Compound  Space group  Theory  Result
Cd1 Se1 Te1 Zn1  No. 160  SevenNet-l3i5+D3(BJ) (machine-learned potential)  volume of the conventional unit cell (hexagonal axes) 341.3 Å³; number of formula units Z 3
O4 Ta1 Zr1  No. 14  r2SCAN  volume of the conventional unit cell 148.1 Å³; number of atoms in the cell 12
HgIn2Te4  C2  LDA  volume of the conventional unit cell (Z = 2) 473.1 Å³; volume per atom 33.79 Å³
Pd1 Pt2 Y1  No. 123  LDA  volume of the conventional unit cell 65.32 Å³; number of atoms in the cell 4